Computed values

formula, space group, case, theory, remark, result
Li8PtO6, R-3, holes, HSE06 + SOC, "The holes are so heavy that they may hop rather than move in bands, which the calculation assumes", highest power factor over relaxation time (300 K) 14 ×10¹⁰ W/(m K² s); highest power factor over relaxation time (600 K) 12 ×10¹⁰ W/(m K² s); highest power factor over relaxation time (900 K) 9.3 ×10¹⁰ W/(m K² s)
monoclinic LaWBO6, P21, free carriers (electrons), r2SCAN + SOC, -, highest power factor over relaxation time (300 K) 12 ×10¹⁰ W/(m K² s); highest power factor over relaxation time (600 K) 22 ×10¹⁰ W/(m K² s); highest power factor over relaxation time (900 K) 29 ×10¹⁰ W/(m K² s)
hexagonal ZnTe (zinc telluride), P6422, free carriers (electrons), HSE06 + SOC, -, "highest power factor over relaxation time (with a coefficient of at least 100 microvolt per K, 300 K) 5.8 ×10¹⁰ W/(m K² s); highest power factor over relaxation time (with a coefficient of at least 100 microvolt per K, 900 K) 48 ×10¹⁰ W/(m K² s)"
ordered Hf0.5Zr0.5O2, P-1, valence-band holes, HSE06 + SOC, -, highest power factor over relaxation time (300 K) 15 ×10¹⁰ W/(m K² s); highest power factor over relaxation time (600 K) 28 ×10¹⁰ W/(m K² s); highest power factor over relaxation time (900 K) 40 ×10¹⁰ W/(m K² s)
monoclinic LiBa2GaS4, P21/m, free carriers (electrons), HSE06 + SOC, -, highest power factor over relaxation time (300 K) 3.1 ×10¹⁰ W/(m K² s); highest power factor over relaxation time (600 K) 8.7 ×10¹⁰ W/(m K² s); highest power factor over relaxation time (900 K) 16 ×10¹⁰ W/(m K² s)
triclinic ZnAl2B28, P1, free carriers (electrons), HSE06 + SOC, -, highest power factor over relaxation time (300 K) 7.7 ×10¹⁰ W/(m K² s); highest power factor over relaxation time (600 K) 16 ×10¹⁰ W/(m K² s); highest power factor over relaxation time (900 K) 20 ×10¹⁰ W/(m K² s)
rhombohedral Zr2Ru3Sb2, R3m, valence-band holes, r2SCAN + SOC, "The undoped crystal's own electrons and holes change the coefficient by 10 μV/K or more up to 10¹⁸ per cm³ at 600 K and up to 10¹⁹ at 900 K, and the second set's often at heavier doping and lower temperature too. Those values hang on the gap, and on giving electrons and holes the same relaxation time. HSE06 gives these bands a gap of 1.15 eV", "highest power factor over relaxation time (with a coefficient of at least 100 microvolt per K, 300 K) 7.4 ×10¹⁰ W/(m K² s)"
tetragonal BaCuSeF, P4/nmm, free carriers (electrons), HSE06 + SOC, -, highest power factor over relaxation time (300 K) 3.5 ×10¹⁰ W/(m K² s); highest power factor over relaxation time (600 K) 11 ×10¹⁰ W/(m K² s); highest power factor over relaxation time (900 K) 24 ×10¹⁰ W/(m K² s)